At the r2SCAN+rVV10 level, LiGe$_3$Te$_4$ (Amm2, #38) shows a total spin moment of 0.00 μB/formula unit.
According to r2SCAN+rVV10, intermetallic YNi$_3$ (Pm$\bar{3}$m, #221) has a total spin moment of 0.48 μB/formula unit.
According to r2SCAN+rVV10, SiSe$_2$ (P2$_1$/c, #14) has a total spin moment of 0.00 μB/formula unit.
At the DFT (PBEsol) level, intermetallic Mn$_5$Fe (Cmmm, #65) (remark: doubtful) shows a total spin moment of 0.26 μB/formula unit.
According to HSE06 hybrid DFT, the barium lead oxide BaPb$_3$O$_4$ (P$\bar{6}$2c, #190) has a total spin moment of 0.00 μB/formula unit.
At the r2SCAN meta-GGA level, NdNi4Tl (F-43m) (remark: 4f moments left out) shows a total spin moment of 0.00 μB/formula unit.
At the r2SCAN meta-GGA level, intermetallic Sr$_3$Ca$_3$Cd$_2$ (P4/mmm, #123) shows a total spin moment of 0.00 μB/formula unit.
At the r2SCAN meta-GGA level, Pa2Rh6B (P4/mmm) shows a total spin moment of 0.00 μB/formula unit.
According to r2SCAN meta-GGA, LiLaAlSbO$_6$ (P312, #149) has a total spin moment of 0.00 μB/formula unit.
At the r2SCAN meta-GGA level, KNaSmNbO$_5$ (P4/nmm, #129) (remark: other calculations of this phase find no net moment) shows a total spin moment of 5.00 μB/formula unit.
According to r2SCAN+rVV10, intermetallic Ba$_2$IrPtGa$_2$ (P2$_1$/m, #11) has a total spin moment of 0.00 μB/formula unit.
At the r2SCAN+U level, Sr2YCoO5 (P-1) shows a total spin moment of 0.00 μB/formula unit.
According to r2SCAN meta-GGA, Mn3Ni2Si (Fd-3m) (remark: the magnetic order is undecided) has a total spin moment of 4.21 μB/formula unit.
At the r2SCAN+rVV10 level, the magnesium zinc cobalt oxide Mg$_2$ZnCo$_2$O$_5$ (Imm2, #44) (remark: another spin order may be lower) shows a total spin moment of 6.0 μB/formula unit.
At the r2SCAN meta-GGA level, BaLaY3Si3O13 (P21) shows a total spin moment of 0.00 μB/formula unit.
At the r2SCAN+rVV10 level, PbSnCl$_2$F$_4$ (Cm, #8) shows a total spin moment of 0.00 μB/formula unit.